DFT results

At the r2SCAN level, Ba$_{3}$Al$_{2}$ZrO$_{8}$ (P$\bar{3}$m1) shows a distance to the convex hull of 48 meV/atom, a cohesive energy of the solid of 6.29 eV atom⁻¹ and a D$_{calc}$ of 5.33 g/cc.